First-principles data

r2SCAN gives tetragonal Pt2IrRh (P4/nmm) an interband ε2 (3 eV) of 14 and an interband ε2 (5 eV) of 4.1.